DFT results

orthorhombic Al1 Ga1 Sn2 Sr3 (space group Imm2)
functional: r2SCAN
conventional cell volume: 439.5 Å³
number of formula units Z: 2

KPd5 (space group P6/mmm)
functional: r2SCAN
conventional cell volume (6 atoms): 111.3 Å³
volume per atom: 18.55 Å³